{"compound": "Bi3O3S", "space_group": "R-3", "method": "r2SCAN", "unit cell volume (hexagonal axes, Z = 6) [Å³]": 847.6, "volume per atom [Å³]": 20.18}
{"compound": "w-BAs", "method": "GFN1-xTB (tight binding)", "unit cell volume (4 atoms) [Å³]": 52.26}
{"compound": "alpha-Ca", "method": "PBE", "unit cell volume (4 atoms) [Å³]": 168.8, "volume per atom [Å³]": 42.21}
{"compound": "Sc2RuZn2", "space_group": "#139", "method": "TM", "unit cell volume [Å³]": 166.8, "number of formula units Z": 2}